At the vdW-DF2 level, YPtAs [P-6m2] shows a unit cell volume of 67.01 Å³ and a number of formula units Z of 1.

At the rev-vdW-DF2 level, Sb8Te3 [C2/m] shows a unit cell volume (Z = 2) of 699.4 Å³ and a volume per atom of 31.79 Å³.